First-principles data

C18H10N4O4Zn (P-1); r2SCAN+rVV10; effective mass of electrons: 5.20 m_e
Cd3MnO4 (Pmn21); r2SCAN+U; enthalpy of formation: -1.4 eV/atom
In0.9375Ga0.0625As0.25P0.75–Al0.375In0.625As heterointerface, strained to InP (001); HSE06+SOC; conduction band offset of the second layer with respect to the first layer: 0.165 eV; valence band offset of the first layer with respect to the second layer: -0.130 eV; calculated E_g(first layer): 1.113 eV; calculated E_g(second layer): 1.149 eV
calcium cadmium tungsten oxide CaCdW2O8 (C2/m); an estimate of Ce³⁺'s light (r2SCAN+U ΔSCF and a learned potential's force constants, scaled to measurement); predicted energy of the 5d–4f luminescence of Ce³⁺: 3.07 eV
yttrium niobium boride YNbB4 (Immm); DFT (r2SCAN); calculated band gap: 0.0 eV
Au-Sn compound AuSn (Pnma); PBEsol+SOC; superconducting T_c for a Coulomb pseudopotential of 0.10: 3.1 K; superconducting T_c for a Coulomb pseudopotential of 0.16: 1.7 K
La-Au-Zn-In compound La2Au4Zn3In (P-4m2); DFT (r2SCAN); real part ε_1 of the complex permittivity for 633 nm light: -10; Im(ε) at 633 nm: 13
Sc-Ti-Ni compound Sc3TiNi4 (P4/mmm); DFT (r2SCAN); (ρλ)_max (worst transport axis): 23.4 ×10⁻¹⁶ Ω m²